Computed values

| formula | method | remark | result |
|---|---|---|---|
| a-Si32.1Al8.5O23.7N35.6 | r²SCAN+rVV10 | a learned potential made the glass | average BEC of Al 2.84 e; average BEC of N -2.30 e; average BEC of O -1.94 e; average BEC of Si 3.22 e |
| a-(Ge0.51Ti0.49)O2 | r²SCAN+rVV10 | a learned potential made the glass | average BEC of Ge 3.80 e; average BEC of O -2.09 e; average BEC of Ti 4.56 e |